{"compound": "spinel lithium tetrachlorozincate", "method": "r2SCAN+rVV10", "cell volume (56 atoms) [Å³]": 1076}
{"compound": "tetragonal hydrogen chloride", "space_group": "P4/nmm, No. 129", "method": "r2SCAN+D4", "cell volume [Å³]": 81.36, "number of atoms in the cell": 4}
{"compound": "tetragonal CrIrAu2", "space_group": "P4/mmm, No. 123", "method": "r2SCAN", "cell volume (4 atoms) [Å³]": 62.85}
{"compound": "Sm2Co2InSn3", "space_group": "Cmcm", "method": "PBE", "cell volume (Z = 4) [Å³]": 710.4, "volume per atom [Å³]": 22.20}